DFT results

Sc$_{2}$TeSe$_{2}$ (Immm, #71) by a calculation of effective masses (r2SCAN on HSE06+D3's structure, without spin-orbit coupling) → avg. m$_{h}$* 0.26 m0, lowest hole effective mass in any crystal direction 0.14 m0, effective hole mass m$_{h}$* along the direction of largest mass 0.49 m0, hole DOS mass 0.29 m0, vertical energy spacing from the valence band edge to the next band below 0.19 eV, closest approach in energy of the top valence band to the next lower band around the VBM 0.13 eV
Cu$_{2}$CdO$_{4}$ (I4$_{1}$/a, #88) by r2SCAN, averaged at 300 K, over all directions → avg. m$_{h}$* 3.55 m0